formula & space group & case & method & remark & result \\
\hline
Zn4PtO6 & Immm & (101) surface & DFT (r2SCAN) & - & surface energy per unit area 1.40 J/m^2 \\
FeCuS$_{2}$ & I$\bar{4}$2d, no. 122 & - & DFT (r2SCAN) & - & second-order elastic constant C$_{11}$ 109 GPa; second-order elastic constant C$_{12}$ 70.9 GPa; second-order elastic constant C$_{13}$ 71.4 GPa; second-order elastic constant C$_{33}$ 105 GPa; second-order elastic constant C$_{44}$ 34.8 GPa; second-order elastic constant C$_{66}$ 35.0 GPa \\
DyTbK$_{2}$Se$_{4}$ & P2/m, no. 10 & - & r2SCAN+rVV10 & - & formation energy from the elements -2.06 eV per atom \\
Al$_{4}$Ir$_{3}$Mn & Pmmm, no. 47 & - & r2SCAN+SOC & - & anisotropy constant K 3.05 MJ/m³; magnetic anisotropy energy (MAE) 2.0 meV per magnetic atom; dimensionless magnetic hardness (κ) 6.29; upper bound on (BH)_max 19 kJ/m³; spin magnetisation 0.31 T \\
Bi$_{2}$In$_{3}$Ca & C2/c, no. 15 & - & r2SCAN+rVV10 & - & imaginary part of the dielectric constant due to interband transitions at 0.5 eV 97; imaginary part of the dielectric constant due to interband transitions at 0.75 eV 88; imaginary part of the dielectric constant due to interband transitions at 1 eV 77; imaginary part of the dielectric constant due to interband transitions at 1.25 eV 61; imaginary part of the dielectric constant due to interband transitions at 1.5 eV 47; imaginary part of the dielectric constant due to interband transitions at 2 eV 26 \\
Gd$_{2}$OSe$_{2}$ & Pnma, no. 62 & - & DFT (r2SCAN) & - & average on-site force constant of Gd 146 N/m; average on-site force constant of O 146 N/m; average on-site force constant of Se 96 N/m \\
ZnBeGe$_{2}$As$_{4}$ & I$\bar{4}$2m, no. 121 & - & r2SCAN+SOC & The undoped crystal's own electrons and holes change the coefficient by 10 μV/K or more up to 10¹⁹ per cm³ at 300 K, up to 10²⁰ at 600 K and up to 10²⁰ at 900 K, and the second set's often at heavier doping and lower temperature too. Those values, of which some even have their sign reversed, hang on the gap, and on giving electrons and holes the same relaxation time. r2SCAN can close a real gap. HSE06 gives these bands a gap of 0.37 eV & intrinsic σ/τ along the a axis at 300 K 0.70 ×10¹⁸ per Ω m s; intrinsic σ/τ along the a axis at 600 K 2.4 ×10¹⁸ per Ω m s; intrinsic σ/τ along the a axis at 900 K 5.2 ×10¹⁸ per Ω m s; σ$_{cc}$/τ at zero doping and T = 300 K 0.56 ×10¹⁸ per Ω m s; σ$_{cc}$/τ at zero doping and T = 600 K 2.0 ×10¹⁸ per Ω m s; σ$_{cc}$/τ at zero doping and T = 900 K 4.3 ×10¹⁸ per Ω m s \\
CrSeCl & P3m1 & - & r2SCAN+rVV10 & - & mean Bader basin volume V$_{Bader}$ of Cr 10.2 Å^3; mean Bader basin volume V$_{Bader}$ of Se 28.5 Å^3; mean Bader basin volume V$_{Bader}$ of Cl 25.6 Å^3 \\
Zr2NiAl5 & Pbam & - & DFT (r2SCAN) & - & V$_{zz}$ at the Zr nucleus 1.29 ×10²¹ V/m²; Zr quadrupolar asymmetry parameter η$_{Q}$ 0.03; Zr NQCC (absolute value) 5.49 MHz; highest Zr NQR frequency 1.65 MHz; V$_{zz}$ at the Ni nucleus 3.09 ×10²¹ V/m²; Ni quadrupolar asymmetry parameter η$_{Q}$ 0.08 \\
Cu$_{4}$HfSc$_{2}$Si$_{4}$ & Immm, no. 71 & - & DFT (r2SCAN) & - & C$_{abs}$/V of a small sphere in water (400–700 nm) 11 μm²/μm³; C$_{abs}$/V of a small sphere in water (700–1350 nm) 5.5 μm²/μm³ \\
InAuAgBa & R3m, no. 160 & - & DFT (r2SCAN) & - & L* (CIELAB colour) 80; redness (a*) -4; CIE 1976 b* coordinate 20; CIELAB chroma C* 20 \\
RhCrO$_{4}$ & P2$_{1}$/c, no. 14 & - & r2SCAN+U & - & density of states at the Fermi energy 0.15 per eV per atom \\